First-principles data

According to MACE-MPA-0 (machine-learned potential), LiAg2Sn (Pm-3m) has a unit-cell volume (Z = 4) of 298.3 Å³ and a volume per atom of 18.65 Å³.